Simulation summary

SnGe7 [P3m1] was studied in GFN1-xTB (tight binding), where its volume equals 25.2 Å³ per atom.